[r²SCAN+rVV10 shifted to the HSE06 gap] USe2Br2 (space group No. 12): principal index of refraction at λ = 589 nm with vibration direction 44° from c = 2.30, real part of the refractive index for E ∥ b at 589 nm = 2.48, index of refraction at 22° to the a-axis for a wavelength of 589 nm = 2.50
[r²SCAN shifted to the HSE06 gap] YbRe3O12 (space group P63/m): n_o(589 nm) = 1.81, n_c(589 nm) = 1.79
[r²SCAN+U shifted to the HSE06 gap] KSrFeF6 (space group P312): n_o(589 nm) = 1.46, n_c(589 nm) = 1.45
[r²SCAN+rVV10 shifted to the HSE06 gap] Rb2Pb2USe6 (space group No. 12): n(589 nm, E ⊥ ab) = 2.48, refractive index at 589 nm for light polarized along a = 3.25, real part of the refractive index for E ∥ b at 589 nm = 3.33
[r²SCAN+rVV10 shifted to the HSE06 gap] silver dicyanamide (space group No. 62): refractive index at 589 nm for light polarized along a = 2.37, real part of the refractive index for E ∥ b at 589 nm = 1.68, n_c(589 nm) = 1.88
[r²SCAN+rVV10 shifted to the HSE06 gap] Na3CaIn3Cl8 (space group No. 166): n_o(589 nm) = 1.95, n_c(589 nm) = 1.97
[r²SCAN shifted to the HSE06 gap] Ba5Eu8Zn4O21 (space group No. 87): n_o(589 nm) = 2.13, n_c(589 nm) = 2.18
[r²SCAN+rVV10 shifted to the HSE06 gap] C10H14N2O4 (space group No. 2): index of refraction at 40° to the a-axis for a wavelength of 589 nm = 1.64, refractive index n for 589 nm light polarised almost normal to the a–b plane = 1.78, refractive index n at 33° from [010] (λ = 589 nm) = 2.77
[r²SCAN shifted to the HSE06 gap+SOC] CaBi4Ti4O15 (space group Cmc21): refractive index at 589 nm for light polarized along a = 2.45, real part of the refractive index for E ∥ b at 589 nm = 2.50, n_c(589 nm) = 2.43
[r²SCAN+rVV10 shifted to the HSE06 gap] RbCuNpSe3 (space group No. 63): refractive index at 589 nm for light polarized along a = 3.11, real part of the refractive index for E ∥ b at 589 nm = 2.47, n_c(589 nm) = 3.61
[r²SCAN+rVV10 shifted to the HSE06 gap] Ba2GaTiTe5 (space group Cmc21): refractive index at 589 nm for light polarized along a = 3.13, real part of the refractive index for E ∥ b at 589 nm = 3.39, n_c(589 nm) = 3.29
[r²SCAN+U shifted to the HSE06 gap] Sr2FeNpO6 (space group No. 14): refractive index n for 589 nm light polarised almost normal to the a–b plane = 2.29, index of refraction at 4° to the a-axis for a wavelength of 589 nm = 2.46, real part of the refractive index for E ∥ b at 589 nm = 2.47
[r²SCAN+rVV10 shifted to the HSE06 gap] C3H14F5N (space group No. 2): refractive index n at 33° from [010] (λ = 589 nm) = 1.39, principal index of refraction at λ = 589 nm with vibration direction 35° from c = 1.41, refractive index n at 58° from [010] (λ = 589 nm) = 1.43
[r²SCAN shifted to the HSE06 gap] gallium arsenate (space group No. 63): refractive index at 589 nm for light polarized along a = 1.84, real part of the refractive index for E ∥ b at 589 nm = 1.85, n_c(589 nm) = 1.87
[r²SCAN+U shifted to the HSE06 gap] Pb2Mn2CrO9 (space group P-1): principal index of refraction at λ = 589 nm with vibration direction 48° from c = 2.54, refractive index n at 37° from [010] (λ = 589 nm) = 2.56, index of refraction at 25° to the a-axis for a wavelength of 589 nm = 2.67
[r²SCAN shifted to the HSE06 gap] t-lanthanum vanadate: n_o(589 nm) = 1.99, n_c(589 nm) = 2.17
[r²SCAN+rVV10 shifted to the HSE06 gap] C12H16Cl4N2Pd (space group C2/m): index of refraction at 9° to the a-axis for a wavelength of 589 nm = 1.58, real part of the refractive index for E ∥ b at 589 nm = 1.89, refractive index n for 589 nm light polarised almost normal to the a–b plane = 1.91
[r²SCAN+rVV10 shifted to the HSE06 gap] C8H4F4N2O4 (space group No. 15): n_c(589 nm) = 1.59, real part of the refractive index for E ∥ b at 589 nm = 1.76, RI (589 nm, ⊥ bc plane) = 1.85
[r²SCAN shifted to the HSE06 gap] BaMg(SO4)2 (space group No. 148): n_o(589 nm) = 1.66, n_c(589 nm) = 1.64
[r²SCAN+rVV10 shifted to the HSE06 gap] NaNpSeS (space group R3m): n_o(589 nm) = 2.63, n_c(589 nm) = 2.41
[r²SCAN+rVV10 shifted to the HSE06 gap] BaH2At (space group Fmmm): refractive index at 589 nm for light polarized along a = 2.11, real part of the refractive index for E ∥ b at 589 nm = 2.08, n_c(589 nm) = 2.06
[r²SCAN+U+rVV10 shifted to the HSE06 gap] Rb3MnBr5 (space group No. 140): n_o(589 nm) = 1.74, n_c(589 nm) = 1.75
[r²SCAN shifted to the HSE06 gap] Na5CuAs2 (space group No. 194): n_o(589 nm) = 2.82, n_c(589 nm) = 4.27
[r²SCAN+U shifted to the HSE06 gap] CsK2V3F12 (space group P-1): principal index of refraction at λ = 589 nm with vibration direction 14° from c = 1.47, refractive index n at 18° from [010] (λ = 589 nm) = 1.48, refractive index nearly perpendicular to (100) at a wavelength of 589 nm = 1.50
[r²SCAN+rVV10 shifted to the HSE06 gap] TlPb2Cl5 (space group No. 14): n_c(589 nm) = 2.24, real part of the refractive index for E ∥ b at 589 nm = 2.24, refractive index at 589 nm for light polarized along a = 2.27
[r²SCAN+rVV10 shifted to the HSE06 gap] C4H12Cl2PdS2 (space group No. 14): real part of the refractive index for E ∥ b at 589 nm = 1.83, index of refraction at 23° to the a-axis for a wavelength of 589 nm = 1.86, principal index of refraction at λ = 589 nm with vibration direction 53° from c = 1.98
[r²SCAN shifted to the HSE06 gap+SOC] CsLiTeBr6 (space group No. 149): n_o(589 nm) = 2.28, n_c(589 nm) = 2.21
[r²SCAN+rVV10 shifted to the HSE06 gap] C32H37BrO5 (space group No. 1): index of refraction at 43° to the a-axis for a wavelength of 589 nm = 1.61, principal index of refraction at λ = 589 nm with vibration direction 36° from c = 1.76, refractive index n at 38° from [010] (λ = 589 nm) = 1.83
[r²SCAN shifted to the HSE06 gap] NaSeO2Br (space group P21/m): index of refraction at 46° to the a-axis for a wavelength of 589 nm = 1.89, principal index of refraction at λ = 589 nm with vibration direction 33° from c = 2.18, real part of the refractive index for E ∥ b at 589 nm = 2.36
[r²SCAN shifted to the HSE06 gap] RbCuZnS2 (space group Cmme): refractive index at 589 nm for light polarized along a = 2.27, real part of the refractive index for E ∥ b at 589 nm = 2.13, n_c(589 nm) = 2.25
[r²SCAN+rVV10 shifted to the HSE06 gap] Cs2RbBAs2 (space group No. 15): principal index of refraction at λ = 589 nm with vibration direction 52° from c = 2.16, real part of the refractive index for E ∥ b at 589 nm = 2.16, index of refraction at 31° to the a-axis for a wavelength of 589 nm = 3.26
[r²SCAN shifted to the HSE06 gap] Ba3LaRu2O9 (space group No. 194): n_o(589 nm) = 2.11, n_c(589 nm) = 2.73